Crystal; Space group; Case; Method; Remark; Result
EuK₂SiSe₅; P2₁/c, No. 14; -; r2SCAN+rVV10; -; "VB1–VB2 splitting in the spin channel of the VBM 0.00 eV; energy separation between the spin-up and spin-down valence-band maxima 1.97 eV"
Cu₂CaS₂; P3̄m1, No. 164; (112̄0)-oriented surface, slab thickness = 11.5 Å; r2SCAN; -; surface electron affinity (EA) 2.44 eV
Sn₂La₅Ge; Pbam, No. 55; neutral missing Ge atom, Ge-rich; r2SCAN; -; E_f 2.52 eV
GeSi₃; P4̄m2, No. 115; N atom occupying a Ge lattice site; DD-RSH-CAM; -; "no-phonon line energy for electron trapping by the defect in charge state +1 0.63 eV; E_rel (e⁻ capture at q = +1) 0.42 eV; average phonon energy for electron capture in charge state +1 13 meV; lower bound on the HR factor for electron capture at charge +1 33.1; classical barrier for electron capture by multiphonon emission at a center of charge +1 0.03 eV"
SnCr₄Se₈; R3̄m, No. 166; at T = 300 K; r2SCAN; -; "cubic anharmonic force as a percentage of the harmonic force at classical thermal displacements 23; percentage share of four-phonon interactions in the scattering of heat-conducting phonons 9; percentage contribution of tunneling to thermal conductivity 7"
AgCuCo₄Ti₆; I4/mmm, No. 139; -; PBEsol; -; bulk modulus 159 GPa
Rb2Zn3PuF12; C2/m; -; r2SCAN+U; -; "E_hull 61 meV per atom; crystal density 5.21 g/cm³"
Au₅Cu₆Sb; Immm, No. 71; -; r2SCAN; -; "3d-projected electron count per Cu site in the occupied bands 9.8; centroid of the occupied Cu 3d PDOS (EF = 0) -2.73 eV; 5d-projected electron count per Au site in the occupied bands 9.8; centroid of the occupied Au 5d PDOS (EF = 0) -4.85 eV; 5s-projected electron count per Sb site in the occupied bands 1.8; centroid of the occupied Sb 5s PDOS (EF = 0) -9.88 eV"
CdGdCsO₃; Cmcm, No. 63; -; r2SCAN; -; E_form -2.20 eV/atom
MgCuAl3; Pmma; -; r2SCAN+rVV10; -; E_form -0.12 eV/atom
ZrCu₂Sr₂S₅; C2/m, No. 12; -; r2SCAN + spin-orbit coupling; The undoped crystal's own electrons and holes change the coefficient by 10 μV/K or more up to 10¹⁸ per cm³ at 300 K, up to 10¹⁹ at 600 K and up to 10²⁰ at 900 K, and the second set's often at heavier doping and lower temperature too. Those values, of which some even have their sign reversed, hang on the gap, and on giving electrons and holes the same relaxation time. r2SCAN usually makes a gap too narrow. HSE06 gives these bands a gap of 0.91 eV; "intrinsic conductivity per unit relaxation time (σ/τ) at T = 300 K 0.0062 ×10¹⁸ per Ω m s; intrinsic conductivity per unit relaxation time (σ/τ) at T = 600 K 0.29 ×10¹⁸ per Ω m s; intrinsic conductivity per unit relaxation time (σ/τ) at T = 900 K 1.4 ×10¹⁸ per Ω m s"
Ni2(m-dobdc) (C₈H₂Ni₂O₆); -; -; HSE06; -; calculated bandgap energy 3.80 eV
CrAsSe₃; Pnma, No. 62; at T = 300 K; r2SCAN+rVV10; -; "50% quantile of the κL-weighted phonon frequency distribution for a 100 nm grain size 67 cm-1; 90% quantile of the κL-weighted phonon frequency distribution for a 100 nm grain size 127 cm-1"
BeCdTe₂; Pna2₁, No. 33; -; r2SCAN+rVV10; -; E_form -0.47 eV/atom
KGaHfCl6; P-31c; -; r2SCAN+rVV10; -; energy separation ΔE to the next valence band 0.37 eV
Al₃Ru₅Ta₂; P1̄, No. 2; neutral missing Ru atom (site 2 of 3), relative to the pure elements, supercell of 30 atoms; r2SCAN+SOC; doubtful: it includes the strain energy of another functional's geometry; E_f 2.82 eV
NbAs(103) (I4₁md) on a SiGe(110) (F4̄3m) substrate; -; -; r2SCAN+rVV10; this method failed a lab check: work of separation; ideal work of separation (W_sep) 1.59 J m-2
SnGa₅RbP₆; P3m1, No. 156; (112̄0)-oriented surface; r2SCAN; -; γ_surf 0.81 J m-2
Ti6NiIn2; P-62m; -; r2SCAN; -; "NN Ti–Ni separation 2.45 Å; NN Ti–In separation 2.87 Å"
Hf₆Ag₇F₃₁; R3̄, No. 148; -; r2SCAN; -; average electron effective mass 0.65 mₑ
Ga₅PtIr₄; P4/mmm, No. 123; -; r2SCAN; metallic, and in good metals electrons carry most of the heat; "K/μ 3.83; vl 4.48 km/s; transverse wave speed cT 1.97 km/s; average acoustic velocity 2.23 km/s; Debye temperature 274 K; minimum lattice thermal conductivity κ_min 0.80 W/m·K"
Fe₇Ti; Im3̄m, No. 229; -; r2SCAN; -; μ_Ti -1.11 Bohr magnetons
C₆H₆N₂O₈U; Pc, No. 7; -; r2SCAN+rVV10; -; single-crystal elastic constant C46 1.2 GPa
HgCa₂Br₆; C2/m, No. 12; two-dimensional (2D) nanosheet, layer number N = 1; r2SCAN+D3(BJ); -; surface ionization energy 7.49 eV
GaCa₄P; P4/mmm, No. 123; -; r2SCAN; -; "volume-normalized absorption cross section of a small nanosphere in water (400–700 nm) 15 μm²/μm³; volume-normalized absorption cross section of a small nanosphere in water (700–1350 nm) 6.1 μm²/μm³"
1T'-tantalum(IV) telluride; C2/m, No. 12; Te 3d, reference: NiTe2, in space group 164; r2SCAN; -; "binding energy relative to the Fermi level 572.37 eV; binding energy shift ΔEB -0.25 eV; initial-state contribution to the binding energy shift -0.71 eV; screening contribution to the core-level shift 0.46 eV"
La4CuNiO8; C2/m; -; r2SCAN+U; -; E_form -2.98 eV/atom
CdMg₂O₃; P3̄m1, No. 164; In atom occupying a Cd lattice site; r2SCAN with HSE06 band edges; -; "charge-state transition level (+/0) referenced to the VBM 3.62 eV; charge-state transition level (+/0) under the CBM 0.03 eV"
Sn₃Se₂Cl₂; C2/m, No. 12; 119Sn Mössbauer spectroscopy; r2SCAN+rVV10; -; average isomer shift relative to CaSnO₃ or SnO₂ 3.61 mm/s
alpha-titanium; -; -; HSE06; -; "D(E) averaged from about 0.2 eV below to about 0.2 eV above EF 0.564 states/eV per atom; ⟨vF⟩ 4.224 10⁵ m/s"
Ba4P2O; Cmce; -; r2SCAN+rVV10; -; calculated bandgap energy 1.21 eV
PtNiCoFe; Pmmm, No. 47; -; r2SCAN; -; "interband imaginary permittivity ε″ at 0.5 eV 28; interband imaginary permittivity ε″ at 0.75 eV 18; interband imaginary permittivity ε″ at 1 eV 21; interband imaginary permittivity ε″ at 1.25 eV 33; interband imaginary permittivity ε″ at 1.5 eV 35; interband imaginary permittivity ε″ at 2 eV 32"